Computed values

| formula | space group | theory | result |
|---|---|---|---|
| C₁₀H₈O₆Pb | C2/c | r2SCAN+rVV10 | H–O nearest-neighbor distance 1.00 Å; H–C nearest-neighbor distance 1.08 Å; C–O nearest-neighbor distance 1.25 Å; dNN(C–C) 1.39 Å; Pb–O nearest-neighbor distance 2.34 Å |
| SrCuF₆ | R3̄m | r2SCAN meta-GGA | Cu 3d orbital occupancy per atom 8.6; mean energy of the filled copper 3d states measured from the Fermi level -4.38 eV; F 2p orbital occupancy per atom 5.6; mean energy of the filled fluorine 2p states measured from the Fermi level -2.31 eV |